DFT results

Crystal  Symmetry  Functional  Result
La3ONS2  C2/m  r2SCAN  Frohlich constant for electrons 2.35; polaron binding energy for electrons 113 meV; electron polaron effective mass 1.8 m0; mean polar LO phonon energy 47 meV
Ca4MgTe5  R-3m  r²SCAN+rVV10 and r²SCAN  Frohlich constant for electrons 1.20; polaron binding energy for electrons 35 meV; electron polaron effective mass 0.50 m0; dimensionless Fröhlich hole–phonon coupling constant 1.28; stabilisation energy of the hole polaron 37 meV; polaron mass for holes 0.61 m0
Ge8Te7Se  R3m  r²SCAN+rVV10 and r²SCAN  Frohlich constant for electrons 0.189; polaron binding energy for electrons 3.6 meV; electron polaron effective mass 0.15 m0; dimensionless Fröhlich hole–phonon coupling constant 0.193; stabilisation energy of the hole polaron 3.6 meV; polaron mass for holes 0.18 m0
Li3VO4·6H2O  R3  r2SCAN  Frohlich constant for electrons 11.2; mean polar LO phonon energy 81 meV
aluminium sulfide (Al2S3)  Cmc21  r²SCAN+rVV10 and r²SCAN  Frohlich constant for electrons 1.02; polaron binding energy for electrons 56 meV; electron polaron effective mass 0.69 m0; dimensionless Fröhlich hole–phonon coupling constant 1.96; stabilisation energy of the hole polaron 111 meV; mean polar LO phonon energy 54 meV
Ba2HfTiO6  P4mm  r2SCAN  Frohlich constant for electrons 2.44; polaron binding energy for electrons 183 meV; electron polaron effective mass 1.4 m0; dimensionless Fröhlich hole–phonon coupling constant 3.52; stabilisation energy of the hole polaron 266 meV; mean polar LO phonon energy 73 meV
AuGaS2  Cc  r2SCAN  Frohlich constant for electrons 0.501; polaron binding energy for electrons 17 meV; electron polaron effective mass 0.43 m0; dimensionless Fröhlich hole–phonon coupling constant 0.588; stabilisation energy of the hole polaron 19 meV; polaron mass for holes 0.50 m0
CaSn2O5  Cmcm  r2SCAN  Frohlich constant for electrons 1.28; polaron binding energy for electrons 91 meV; electron polaron effective mass 0.38 m0; dimensionless Fröhlich hole–phonon coupling constant 4.98; stabilisation energy of the hole polaron 378 meV; mean polar LO phonon energy 70 meV